With r2SCAN + SOC, we obtain for electron transport in SiSe2 (space group I4/mcm) a highest power factor over relaxation time (with a coefficient of at least 100 microvolt per K, 300 K) of 3.2 ×10¹⁰ W/(m K² s) and a highest power factor over relaxation time (with a coefficient of at least 100 microvolt per K, 600 K) of 37 ×10¹⁰ W/(m K² s). With HSE06 + SOC, we obtain for electron transport in CuPtAsS2 (space group Cmc2_1) a highest power factor over relaxation time (300 K) of 13 ×10¹⁰ W/(m K² s), a highest power factor over relaxation time (600 K) of 38 ×10¹⁰ W/(m K² s) and a highest power factor over relaxation time (900 K) of 62 ×10¹⁰ W/(m K² s). Calculations on electron transport in Ba2GeO2S2 (space group P2_1/m) with r2SCAN + SOC yield a highest power factor over relaxation time (300 K) of 4.1 ×10¹⁰ W/(m K² s), a highest power factor over relaxation time (600 K) of 15 ×10¹⁰ W/(m K² s) and a highest power factor over relaxation time (900 K) of 29 ×10¹⁰ W/(m K² s). Calculations on holes in Ba3Sc4O9 (space group R-3) with HSE06 + SOC yield a highest power factor over relaxation time (300 K) of 12 ×10¹⁰ W/(m K² s), a highest power factor over relaxation time (600 K) of 28 ×10¹⁰ W/(m K² s) and a highest power factor over relaxation time (900 K) of 36 ×10¹⁰ W/(m K² s).